Simulation summary

Task: estimate the PBEsol result for TlCa2NbO6 (space group P21/c).
Answer: formation energy -2.45 eV/atom

Q: What does r2SCAN give for Eu₄Ir₈As₇ (space group P2₁/m)?
A: The formation energy is -0.78 eV/atom.

Q: What does r2SCAN give for scandium molybdate (space group P2/c)?
A: The formation energy is -2.61 eV/atom.

Q: What does r2SCAN give for La₆In₂GaGe (space group F222)?
A: The formation energy is -0.63 eV/atom.

Task: estimate the r2SCAN result for In₂Al₃As₄P (space group I-4m2).
Answer: formation energy -0.53 eV/atom

Q: What does r2SCAN give for MgThN2 (space group Pnma)?
A: The formation energy is -1.46 eV/atom.

Task: estimate the LDA result for potassium fluoride (space group Fm-3m).
Answer: formation energy -2.92 eV/atom
Experiment gives it a formation enthalpy of -562.4 kJ/mol (298 K).

Task: estimate the BLYP result for RuRhNiCu (space group Cmm2) (remark: doubtful: it includes the strain energy of another functional's geometry).
Answer: formation energy 0.31 eV/atom

Task: estimate the r2SCAN result for sodium fluoroberyllate (space group Cmcm).
Answer: formation energy -3.24 eV/atom

Q: What does LDA give for RuAuCd₂In₂ (space group P4/mmm) (remark: doubtful: it includes the strain energy of another functional's geometry)?
A: The formation energy is 0.13 eV/atom.

Task: estimate the PBEsol result for Ag₂HgSnS₂Se₂ (space group C2).
Answer: formation energy -0.22 eV/atom

Q: What does r2SCAN+rVV10 give for TcH₂Br₆ (space group C2/c)?
A: The formation energy is -0.42 eV/atom.